* Sr₂PtH₅ (Cmmm): r2SCAN total magnetic moment 0.00 μB/formula unit
* mercury(II) hydroxide fluoride (P2₁2₁2₁): r2SCAN magnetic moment 0.00 μB/formula unit
* CeMgCoIn4 (P4/mmm): r2SCAN magnetic moment 0.96 μB/formula unit
* CoFe₂V₂O₈ (Cmce): PBE+U (remark: another spin order may be lower) magnetic moment per formula unit 11.00 μB
* Bi₂MnFeO₆ (P4/mmm): PW91 (remark: another spin order may be lower) net magnetic moment 6.99 μB per formula unit
* W₂CoPt₄Cu (P4/mmm): TM (remark: another spin order may be lower) net magnetic moment 2.89 μB/formula unit
* NpSiTe (P2₁/m): r2SCAN (remark: the magnetic order is undecided) total spin moment per formula unit 0.00 μB
* Eu5SiO4Cl6 (C2/c): r2SCAN total spin moment 35.00 μB/formula unit
* YMn₂GaGe (I4mm): r2SCAN net magnetic moment 0.00 μB per formula unit
* layered LiTiO2 (R-3m): r2SCAN (remark: the magnetic order is undecided) total spin moment 0.00 μB/formula unit
* Sr2NiWO6 (I4/m): HSEsol (remark: other calculations of this phase find no net moment) total magnetic moment per formula unit 2.0 μB
* ZrV₂SnSe₈ (C2): r2SCAN (remark: another spin order may be lower) total spin moment per formula unit 2.15 μB
* Cr₂FeNi (Pmmm): r2SCAN magnetic moment 3.63 μB per formula unit
* Y3ScO6 (R-3): PBE magnetic moment 0.00 μB/formula unit
* TbCo₂Si₂ (I4/mmm): r2SCAN (remark: 4f moments left out) magnetic moment 0.00 μB/formula unit
* AuRuO₂ (C2/m): r2SCAN magnetic moment 0.05 μB per formula unit
* Sr₃Ru₂CoO₉ (P1̄): PBE+U (remark: another spin order may be lower) total magnetic moment 4.00 μB per formula unit
* CFC-13 (Cmc2₁): HSE06 net moment per formula unit 0.00 μB
* Ag₃InGa₂Se₆ (I4̄): r2SCAN magnetic moment per formula unit 0.00 μB
* KWSbO₆ (Imma): r2SCAN magnetic moment 0.00 μB/formula unit
* Ba₃Bi₂(PO₄)₄ (C2/c): HSE06 magnetic moment 0.00 μB per formula unit
* post-spinel trimanganese tetraoxide: r2SCAN magnetic moment per formula unit 0.00 μB
* ZrGeAs (P4/nmm): r2SCAN magnetic moment 0.00 μB per formula unit
* MnFe₂Pt₃Ni₆ (Pmm2): PBE (remark: another spin order may be lower) total spin moment 14.54 μB/formula unit